Crystal	Method	ΔE_g (DFT, original → PbFCl-type structure) [eV]	Volume change on transformation to the PbFCl-type structure [%]
half-Heusler RhTiSb	the relaxation of a second structure type (r2SCAN)	-0.94	-6.7